Computed values

According to LDA+SOC, Mg4Pt2Ag (space group R-3m) has a density of states within about 0.2 eV of the Fermi energy of 0.328 states/eV per atom.

According to SG4, MoPt2-type VPt$_2$ (space group Immm) (-1.5% biaxial strain parallel to (010)) has a density of states within about 0.2 eV of the Fermi energy of 0.646 states/eV per atom, a mean carrier speed at the Fermi energy of 4.981 10⁵ m/s, a strain-induced change in total energy of 7.737 meV atom⁻¹ and an average of the two in-plane principal stresses (tension taken as positive) of -5.840 GPa.

According to PBEsol, U2NiZnSn2 (space group P-6m2) has a density of states within about 0.2 eV of the Fermi energy of 1.446 states/eV per atom, a spin polarization P close to the Fermi level of 34.67 % and a maximum spin magnetic moment on a single atom of 1.841 μ_B.

According to r2SCAN, Ti3Mo3Ge2Si (space group P-62m) (+2% uniaxial strain along [0001]) has a density of states within about 0.2 eV of the Fermi energy of 0.835 states/eV per atom, a strain-induced change in total energy of 4.092 meV atom⁻¹ and an applied uniaxial stress (σ > 0 for tension) of 3.975 GPa.

At the PBEsol level, the (010) surface of SrZnGa$_2$ (space group Cmcm) (10.6 Å thin film) (remark: doubtful) shows a density of states within about 0.2 eV of the Fermi energy of 0.385 states/eV per atom.

At the TPSS level, ScCo3B2 (space group P6/mmm) shows a density of states within about 0.2 eV of the Fermi energy of 0.514 states/eV per atom.

At the r2SCAN+rVV10 level, SrPd2Al (space group Pmmn) shows a density of states within about 0.2 eV of the Fermi energy of 0.343 states/eV per atom.

According to PBEsol, In$_2$TiAlSb$_2$P$_2$ (space group P1) has a density of states within about 0.2 eV of the Fermi energy of 0.431 states/eV per atom, a spin polarization P close to the Fermi level of 68.73 % and a maximum spin magnetic moment on a single atom of 0.631 μ_B.

According to r2SCAN, Na$_2$HfTaO$_6$ (space group P4/mmm) has a density of states within about 0.2 eV of the Fermi energy of 0.516 states/eV per atom.

At the mBEEF level, TiAu3 (space group Pm-3m) shows a density of states within about 0.2 eV of the Fermi energy of 0.776 states/eV per atom, a mean carrier speed at the Fermi energy of 3.917 10⁵ m/s, a spin polarization P close to the Fermi level of 39.36 % and a maximum spin magnetic moment on a single atom of 1.380 μ_B.

According to HSE06, PbGe$_3$ (space group I$\bar{4}$2d) has a density of states within about 0.2 eV of the Fermi energy of 0.022 states/eV per atom.

At the PBEsol level, Y$_2$GaAl$_4$Si (space group Amm2) (-0.75% biaxial strain parallel to (001)) shows a density of states within about 0.2 eV of the Fermi energy of 0.214 states/eV per atom, a strain-induced change in total energy of 0.484 meV atom⁻¹ and an average of the two in-plane principal stresses (tension taken as positive) of -0.588 GPa.

At the PBEsol level, MgZrZn (space group P4/nmm) shows a density of states within about 0.2 eV of the Fermi energy of 0.556 states/eV per atom, a G$_{VRH}$ of 38.24 GPa, a polycrystalline Young's modulus (Hill) of 97.08 GPa, an elastic stiffness c11 of 125.0 GPa, an elastic stiffness c12 of 32.22 GPa and an elastic stiffness c13 of 57.56 GPa.

At the WC level, Ti4AuAg (space group Cmmm) shows a density of states within about 0.2 eV of the Fermi energy of 0.634 states/eV per atom.

According to r2SCAN, VPd$_3$ (space group Pm$\bar{3}$m) (remark: not the ground state; doubtful) has a density of states within about 0.2 eV of the Fermi energy of 0.869 states/eV per atom, a mean carrier speed at the Fermi energy of 2.933 10⁵ m/s and a spin polarization P close to the Fermi level of 61.38 %.

At the r2SCAN level, D0a NbPt$_3$ (-1% biaxial strain parallel to (001)) shows a density of states within about 0.2 eV of the Fermi energy of 0.562 states/eV per atom, a strain-induced change in total energy of 4.661 meV atom⁻¹ and an average of the two in-plane principal stresses (tension taken as positive) of -4.695 GPa.